DFT results

We ran DFT (LDA) on InAl3P3Sb [Pmm2, orthorhombic] (+3% biaxial strain in the (001) plane, other dimensions held) and found that its energy relative to the unstrained structure is 20.60 meV atom⁻¹ and its direction-averaged in-plane stress σip (positive for tension) is 4.472 GPa.
When TmYCr2O8 [F222] is calculated with DFT-HSE06 (remark: 4f moments left out), the magnitude of the largest Cr magnetic moment within atomic spheres is 0.79 μB.
When Mg3Mn4S8 [C2/m, monoclinic] is calculated with DFT-r2SCAN, the elastic stiffness constant C44 is 42.7 GPa, the elastic stiffness constant C55 is 43.9 GPa, the elastic stiffness constant C66 is 44.8 GPa, the elastic stiffness constant C15 is 0.4 GPa, the elastic stiffness constant C25 is -0.8 GPa and the elastic stiffness constant C35 is 0.8 GPa.
We ran DFT-r2SCAN on La3Pd4Si2 [C2/m, monoclinic] and found that its V/N is 22.0 Å^3/atom.
We ran DFT-r2SCAN on Li2CaCdSb2 [Pmc21, orthorhombic] and found that its ΔE_hull is 23 meV atom⁻¹, its cohesive energy is 2.67 eV per atom, its crystal density is 4.60 g/cm³ and its SOC-corrected formation energy is -0.773 eV per atom.
When CuMg3Zn2 [Amm2, orthorhombic] is calculated with DFT-HSE06, the formation energy per atom is -0.06 eV per atom.
We ran DFT-r2SCAN on TbIr4B4 [P42/n] and found that its plasma frequency is 2.43 eV, its vF,rms is 3.43 ×10⁵ m/s, its electrical resistivity times electron MFP is 30.8 ×10⁻¹⁶ Ω m², its minimum plasma frequency is 1.70 eV, its ωp,max is 3.45 eV and its electrical resistivity times electron mean free path (ρ·λ) for transport along the best axis is 16.9 ×10⁻¹⁶ Ω m².
We ran r2SCAN+rVV10 on BaBi3 [C2/m] and found that its shear modulus G is 17 GPa and its tensile modulus is 43 GPa.
We ran r2SCAN with HSE06 band edges on hydrogen in an interstitial position in SrLaGaO4 [I4mm, tetragonal] and found that its (1+/1−) level relative to the valence band maximum is 3.36 eV and its (1+/1−) level's depth below the conduction band minimum is 1.43 eV.
We ran DFT-PBEsol on Hf4Si3AsTe4 [P-42m] and found that its bulk modulus K is 52 GPa.
We ran DFT-r2SCAN on TlCu6O8Br [Fm-3m, cubic] and found that its reflectance at a wavelength of 450 nm is 31 %, its reflectance at a wavelength of 550 nm is 32 %, its reflectance at a wavelength of 633 nm is 28 % and its reflectance at a wavelength of 650 nm is 27 %.
When p-type transport in Bi4As2S3 [P-3m1, trigonal] is calculated with HSE06+SOC, the Seebeck coefficient at 900 K and a carrier concentration of 1e+20 cm⁻³ is 154 μV/K.
When yttrium incorporated on the germanium sublattice adjacent to hydrogen in an interstitial position in alpha-quartz GeO2 is calculated with DFT-r2SCAN (remark: Y_Ge can rearrange into a lower defect), the binding energy of the complex (isolated defects minus complex) for Y(Ge)× + H(i)• -> (Y(Ge)-H(i))• is 0.98 eV and the binding energy of the complex (isolated defects minus complex) for Y(Ge)′ + H(i)• -> (Y(Ge)-H(i))× is 1.51 eV.
When Pt6ZnGa8 [R-3, rhombohedral] is calculated with DFT-r2SCAN, the gallium 4p occupation number per atom is 2.1 and the normalized first moment of the occupied Ga 4p projected density of states about EF is -4.34 eV.
When BiSeCl [Pnma, orthorhombic] is calculated with r2SCAN shifted to the HSE06 gap+SOC, the calculated onset–gap separation (E_onset − E_gap) is 0.08 eV, the direct absorption onset at α = 10 μm⁻¹ is 2.50 eV, the optical absorption coefficient for vertical transitions at a wavelength of 589 nm is 2.8 per μm and the theoretical maximum power conversion efficiency of a 0.5 μm thick solar cell from direct absorption is 23.3 %.
We ran r2SCAN+U on Cr2VMoO6 [R3, rhombohedral] (at 600 K) and found that its phonon thermal conductivity along the a axis is 7.6 W/(m·K), its lattice thermal conductivity along [010] is 7.6 W/(m·K) and its phonon thermal conductivity parallel to c is 7.8 W/(m·K).
When EuZnSn [Pnma] is calculated with DFT-r2SCAN, the elastic stiffness constant C11 is 71.4 GPa, the elastic stiffness constant C12 is 28.6 GPa, the elastic stiffness constant C13 is 31.0 GPa, the elastic stiffness constant C22 is 103 GPa, the elastic stiffness constant C23 is 39.2 GPa and the elastic stiffness constant C33 is 90.6 GPa.
We ran DFT-r2SCAN on Ca4Ta6O19 [I23, cubic] and found that its ΔE_hull is 117 meV atom⁻¹, its cohesive energy is 6.98 eV per atom, its crystal density is 6.49 g/cm³ and its SOC-corrected formation energy is -3.185 eV per atom.
We ran r2SCAN+rVV10 on TlCuHgBr4 [P21/m] and found that its ΔE_hull is 37 meV atom⁻¹, its cohesive energy is 2.46 eV per atom, its crystal density is 6.64 g/cm³ and its SOC-corrected formation energy is -0.555 eV per atom.
When FeAl6Ge2 [P-62m, hexagonal] is calculated with DFT-r2SCAN, the V/N is 15.8 Å^3/atom.
We ran r2SCAN+U+rVV10 on Sr2MnBr6 [P21/c, monoclinic] and found that its Neel temperature is 1.3 K, its mean-field critical temperature is 2.3 K and its TCW is -4.0 K.
When Ti23.7Hf5Zr4.7O66.7 glass is calculated with DFT-r2SCAN (remark: a learned potential made the glass), the static dielectric constant is 27.140.
We ran DFT-r2SCAN on Co2AlSi [P4/mmm] and found that its bare Drude plasma energy is 5.54 eV, its minimum Drude plasma frequency over polarization directions is 5.44 eV, its lowest-energy plasmon is 21.85 eV, its absorptance averaged over the solar spectrum in the opaque limit is 50 %, its visible light transmission (VLT) through a 10 nm film is 35 % and its spectral width of the hyperbolic regime is 0.00 eV.
When HgGeS [P3m1, trigonal] is calculated with HSE06+SOC, the intrinsic carrier concentration at 600 K is 1.2e+16 per cm³ and the intrinsic carrier concentration at 900 K is 4.5e+17 per cm³.